formula, symmetry, functional, computed energy gap [eV], measured
γ-CuI, -, PBE, 1.09, band gap = 3.0 eV (approximate)
AlPtTa₃Nb₃, R3, LAK, 0.00, -